Calculated properties

With DFT-LDA, we obtain for LiYbCu$_2$P$_2$ (P$\bar{3}$m1) a unit cell volume of 82.60 Å³ and a number of formula units Z of 1.

With GGA-PBEsol, we obtain for AuBi$_3$ (P4/mmm) a unit cell volume of 120.5 Å³ and a number of atoms in the cell of 4.